| compound | symmetry | functional | result |
|---|---|---|---|
| MgZn4S5 | R3m | PBE | volume of the conventional unit cell (hexagonal axes) 620.6 Å³; number of atoms in the cell 30 |
| monoclinic N1 P3 Pt2 | P21 | r2SCAN | volume of the unit cell 170.4 Å³; number of formula units Z 2 |
| tetragonal Cu1 In2 P1 S2 | I-4m2 | r2SCAN | volume of the unit cell (Z = 2) 272.6 Å³ |
| monoclinic Co1 O4 Pb1 Si1 | P21 | r2SCAN+U | volume of the conventional unit cell 399.0 Å³; number of formula units Z 4 |